Calculated properties

With DFT (r2SCAN), we obtain for CaGd2O4 [Fd-3m, #227] a largest atomic moment of 6.86 μB, a magnetisation of 0.00 T and a lead of parallel spins over the best other order of -4 meV per magnetic atom. With DFT (r2SCAN), we obtain for Eu2Si [Pnma] a largest atomic moment of 6.86 μB, a magnetisation of 1.88 T, a size of the spin polarisation at Fermi level of 100 % and a lead of parallel spins over the best other order of 21 meV per magnetic atom. Calculations on Ba3Ga3Si [Imm2] with DFT (r2SCAN) (remark: the magnetic order is undecided) yield a largest atomic moment of 0.08 μB, a magnetisation of 0.03 T and a size of the spin polarisation at Fermi level of 16 %. Calculations on InCr2BS6 [R-3] with r²SCAN+rVV10 yield a largest atomic moment of 2.67 μB, a magnetisation of 0.00 T and a lead of parallel spins over the best other order of -6 meV per magnetic atom. With DFT (r2SCAN), we obtain for W2Fe3P [P6_3/mmc, #194] a largest atomic moment of 2.49 μB, a magnetisation of 0.00 T, a size of the spin polarisation at Fermi level of 0.00 % and a lead of parallel spins over the best other order of -30 meV per magnetic atom. With DFT (r2SCAN), we obtain for MnFeIn2O6 [Pc, #7] a largest atomic moment of 3.75 μB, a magnetisation of 0.00 T and a lead of parallel spins over the best other order of -134 meV per magnetic atom. Calculations on Cu3GaO6 [R3, #146] with r²SCAN+rVV10 yield a largest atomic moment of 0.97 μB, a magnetisation of 0.25 T and a lead of parallel spins over the best other order of -81 meV per magnetic atom. With DFT (r2SCAN), we obtain for Nb4VSi3 [I4/mcm, #140] (remark: the magnetic order is undecided) a largest atomic moment of 0.40 μB, a magnetisation of 0.00 T, a size of the spin polarisation at Fermi level of 0.00 % and a lead of parallel spins over the best other order of -1 meV per magnetic atom. Calculations on RePO5 [C2/c, #15] with DFT (r2SCAN) yield a largest atomic moment of 0.37 μB, a magnetisation of 0.00 T and a lead of parallel spins over the best other order of -19 meV per magnetic atom. With DFT (r2SCAN), we obtain for CaLa2Fe3Ru3Ge6 [I-4m2] a largest atomic moment of 2.80 μB, a magnetisation of 0.00 T, a size of the spin polarisation at Fermi level of 0.00 % and a lead of parallel spins over the best other order of -67 meV per magnetic atom. With DFT (r2SCAN), we obtain for Ni2C [P-3m1, #164] (remark: the magnetic order is undecided) a largest atomic moment of 0.87 μB, a magnetisation of 0.58 T, a size of the spin polarisation at Fermi level of 73 % and a lead of parallel spins over the best other order of 0.0 meV per magnetic atom. With r²SCAN+U, we obtain for BaCu(SeO3)2 [C2/c, #15] a largest atomic moment of 0.69 μB, a magnetisation of 0.00 T and a lead of parallel spins over the best other order of -6 meV per magnetic atom.